orthorhombic Sc3FeC4 (001) (space group Immm) (spin-unpolarized) was studied in r2SCAN, where its surface energy equals 1.95 J/m².
Li2MgPH (space group P4/mbm) was studied in time-dependent LDA, where its main peak of electron energy loss by TDDFT equals 15.1 eV.
Within r2SCAN, monoclinic SbBO3 (space group P21/c) is found to have a theoretical band gap of 4.06 eV.
Within r2SCAN+rVV10, rhombohedral Pb6Sn (space group R-3m) is found to have a volume of 30.0 Å³ per atom.
trigonal RbY2SbSe2 (space group P-3m1) was studied in r2SCAN, where its net magnetic moment equals 0.00 μB per atom.
cubic Rb2CuCrF6 (space group Fm-3m) was studied in r2SCAN+U, where its net magnetic moment equals 0.00 μB per atom.
Within r2SCAN, triclinic Hg2WTe2O8 (space group P-1) is found to have an electronic permittivity of 4.18, a lowest optical vibration at Γ of 25 cm⁻¹ and a highest vibration at Γ, with the longitudinal shift of 953 cm⁻¹.
orthorhombic VIr (110) was studied in r2SCAN+rVV10, where its work function equals 4.56 eV.
L12 Cu3Pd (space group Pm-3m) was studied in LAK (remark: doubtful: it includes the strain energy of another functional's geometry), where its formation energy equals -0.06 eV per atom.
LiMgAs (space group F-43m) was studied in PBEsol+D3, where its hole mass (harmonic mean over directions) equals 0.281 m_e.
Within r2SCAN, tetragonal LiGaO2 (lithium gallate) (space group I41/amd) is found to have a theoretical least direct gap of 4.59 eV. Experiment gives LiGaO2 (orthorhombic, Pna21) a band gap of 5.6 eV.
Cs2LiP (space group Cmcm) was studied in r2SCAN, where its net magnetic moment equals 0.00 μB per atom.
orthorhombic TlOH (thallium(I) hydroxide) (space group Pnma) was studied in vdW-DF-cx, where its formation energy equals -0.81 eV per atom. Experiment gives TlOH (phase not stated) a formation enthalpy of -238.1 kJ/mol (298 K).
CsCl-type LuAu (-1.5% equibiaxial strain in (001)) was studied in PBEsol, where its resistivity at 300 K equals 18.3 μΩ cm.
monoclinic RhVO4H (space group P2/m) was studied in r2SCAN (remark: the magnetic order is undecided), where its largest atomic moment equals 0.88 μB, its magnetisation equals 0.19 T, its size of the spin polarisation at Fermi level equals 100 % and its lead of parallel spins over the best other order equals 0.0 meV per magnetic atom.
Within the RPA on formation and cohesion (on PBEsol's orbitals), tetragonal MgCoSi (space group P4/nmm) is found to have a cohesive energy by the RPA of 3.67 eV per atom.
Within r2SCAN+rVV10, cubic cesium sodium lanthanum bromide is found to have a formation energy of -2.11 eV per atom.
Within r2SCAN, trigonal WVC2 (space group P-3m1) is found to have an elastic Debye temperature of 684.8 K.
Within r2SCAN+rVV10, HfWTe (space group P4/nmm) is found to have a theoretical band gap of 0.00 eV.
monoclinic Rb3HfAsS2 (space group Cm) was studied in r2SCAN with spin-orbit coupling, where its share of the conduction edge's spins on one axis in r2SCAN equals 88 % and its valley splitting of the valence edge in r2SCAN equals 0.000 meV.
Within PBE, monoclinic Cs4AuTlSn3 (space group Cc) is found to have a density of 5.23 g/cm³, an energy above competing phases of -12 meV/atom and a cohesive energy of 2.25 eV/atom.
HfVWC2 (space group R3m) was studied in PBEsol, where its bulk modulus equals 254 GPa.
body-centered cubic sodium (+4.5% shear, axes [110] and [001]) was studied in SevenNet-l3i5 (machine-learned potential), where its energy relative to the unstrained cell equals 1.000 meV/atom and its shear stress equals 0.195 GPa.
Within r2SCAN, triclinic NbP5O15 (space group P1) (remark: without LO-TO splitting) is found to have a highest zone-center phonon frequency of 1361 cm⁻¹.